First-principles data

Formula	Space group	Theory	Electron-phonon coupling strength calculated with r2SCAN at a hole concentration of 0.1 per atom	r2SCAN logarithmically averaged phonon energy ħω_log at a doping of 0.1 holes per atom [meV]	Anisotropic Tc at a doping of 0.1 holes per atom (r2SCAN) [K]	Superconducting Tc at 0.1 holes/atom (r2SCAN) [K]
SiSe2 (silicon diselenide)	P-3m1, No. 164	DFT-r2SCAN	0.71	14.5	5.7	5.2